Calculated properties

Crystal, Space group, Functional, Distance to the convex hull [meV/atom], Cohesion energy [eV per atom], DOS(EF) [per eV per atom], Unrenormalised electronic heat capacity coefficient [mJ/(mol K²)], Density ρ [g/cm^3], ΔHf (incl. SOC) [eV per atom]
Hf6In2N, P-3m1, r²SCAN, 37, 5.89, 0.62, 13.23, 12.43, -0.581